Computed values

LDA run on AgHg2InSe2S2 (space group Fmm2) (remark: doubtful: it includes the strain energy of another functional's geometry) finished: energy of mixing from AgHg2InS4 and AgHg2InSe4 in the I-42m structure = 3.976 meV/atom